First-principles data

r²SCAN+rVV10 and r²SCAN predicts that SbBO3 [Cc] has a maximum thickness-shear-mode (TSM) coupling coefficient k² of 26.3 %, a highest e31,f under substrate clamping of 0.70 C m⁻² and a maximum thin-film energy harvesting figure of merit of 5.0 GPa.
r²SCAN+U and HSE06 gives CuNi2TeO6 [P1] a maximum thickness-shear-mode (TSM) coupling coefficient k² of 6.5 %, a highest e31,f under substrate clamping of 0.81 C m⁻² and a maximum thin-film energy harvesting figure of merit of 6.4 GPa.
r²SCAN gives Ga₇S₁₀ [R32] a maximum thickness-shear-mode (TSM) coupling coefficient k² of 0.4 %, a highest e31,f under substrate clamping of 0.11 C m⁻² and a maximum thin-film energy harvesting figure of merit of 0.16 GPa.
r²SCAN and PBEsol+U predicts that Ca₆Co(CN₂)₂N₃ [P2₁2₁2] has a maximum thickness-shear-mode (TSM) coupling coefficient k² of 4.3 %, a highest e31,f under substrate clamping of 0.64 C m⁻² and a maximum thin-film energy harvesting figure of merit of 3.2 GPa.